DFT results

According to r2SCAN, LaAlOx glass (La:Al = 54:46) (remark: a learned potential made the glass) has a low-frequency dielectric constant of 17.984.

According to r2SCAN, Hf₀.₆₅Al₀.₂₂Si₀.₁₃Ox glass (remark: a learned potential made the glass) has a low-frequency dielectric constant of 14.801.

At the r2SCAN level, Si₀.₅₇Ca₀.₂₄Ba₀.₁₉Ox glass (remark: a learned potential made the glass) shows a low-frequency dielectric constant of 8.59.

According to r2SCAN, Si-B-Zr-O-N glass (cation ratio Si:B:Zr = 53:33:14, N/(N+O) = 0.37) (remark: a learned potential made the glass) has a low-frequency dielectric constant of 6.731.

According to r2SCAN, Ta₀.₅₇Hf₀.₂₉Al₀.₁₄Ox glass (remark: a learned potential made the glass) has a low-frequency dielectric constant of 16.144.

At the r2SCAN level, Hf-Sr-O-N glass (cation ratio Hf:Sr = 66:34, N/(N+O) = 0.14) (remark: a learned potential made the glass) shows a low-frequency dielectric constant of 17.492.

At the r2SCAN level, In₀.₅₈Ga₀.₁₉W₀.₁₂Zn₀.₁₁Ox glass (remark: a learned potential made the glass) shows a low-frequency dielectric constant of 16.010.

At the r2SCAN level, amorphous Ti64Ge36 oxide (remark: a learned potential made the glass) shows a low-frequency dielectric constant of 16.218.

According to r2SCAN, indium zinc oxide glass (In₀.₅₁Zn₀.₄₉O₁.₂₅₅) (remark: a learned potential made the glass) has a low-frequency dielectric constant of 14.228.

According to r2SCAN, Ge–Te–S glass (34 at.% Ge, 30 at.% Te and 36 at.% S) (remark: a learned potential made the glass) has a low-frequency dielectric constant of 14.630.

According to r2SCAN, SiZnOx glass (Si:Zn = 83:17) (remark: a learned potential made the glass) has a low-frequency dielectric constant of 4.983.

At the r2SCAN level, Si-Al-O-N glass (cation ratio Si:Al = 69:31, N/(N+O) = 0.07) (remark: a learned potential made the glass) shows a low-frequency dielectric constant of 5.069.

At the r2SCAN level, Si-Al-Ca-O-N glass (cation ratio Si:Al:Ca = 69:24:7, N/(N+O) = 0.22) (remark: a learned potential made the glass) shows a low-frequency dielectric constant of 6.22.

According to r2SCAN, Ta₀.₆₃Ge₀.₂₁Si₀.₀₉W₀.₀₇Ox glass (remark: a learned potential made the glass) has a low-frequency dielectric constant of 13.684.